First-principles data

Crystal; Space group; Theory; Result
Nb2V3Ni; R-3m, #166; r2SCAN meta-GGA; bulk elastic modulus 202 GPa
YVNi2Sn2; Pmn21, #31; r2SCAN meta-GGA; "yttrium electric field gradient (V_zz) -2.24 ×10²¹ V/m²; η_Q(Y) 0.66; vanadium electric field gradient (V_zz) -2.00 ×10²¹ V/m²; η_Q(V) 0.64; magnitude of C_Q(V) 2.52 MHz; highest V NQR frequency 0.516 MHz"
Pt2PbSn; P-6m2; DFT (PBEsol); "mass per unit volume 14.21 g/cm³; decomposition energy (negative if stable) 22 meV/atom; D(E_F) 0.41 per eV per atom"
MnScSe3; C2/m, #12; r2SCAN meta-GGA; "formation energy relative to the convex hull 99 meV/atom; cohesive energy (E_coh) 4.25 eV per atom; mass per unit volume 4.85 g/cm³"